{"compound": "monoclinic BiHg₄Sr₄K₈Sb₃As₄", "space_group": "No. 6", "method": "HSE06 with spin-orbit coupling", "share of the conduction edge's spins on one axis in HSE06 [%]": 99, "spin splitting at the conduction edge in HSE06 [meV]": 74, "band gap with spin-orbit coupling in HSE06 [eV]": 0.28, "spin splitting at the valence edge in HSE06 [meV]": 69, "Rashba coefficient of the valence edge in HSE06 [eV Å]": 2.29, "linear coefficient of the conduction edge's spin splitting in HSE06 [eV Å]": 2.50}
{"compound": "orthorhombic Bi₄O₄Se₃", "space_group": "No. 38", "method": "HSE06 with spin-orbit coupling", "share of the conduction edge's spins on one axis in HSE06 [%]": 100, "spin splitting at the conduction edge in HSE06 [meV]": 260, "band gap with spin-orbit coupling in HSE06 [eV]": 0.79, "share of the valence edge's spins on one axis in HSE06 [%]": 99, "spin splitting at the valence edge in HSE06 [meV]": 0.000, "linear coefficient of the valence edge's spin splitting in HSE06 [eV Å]": 0.09}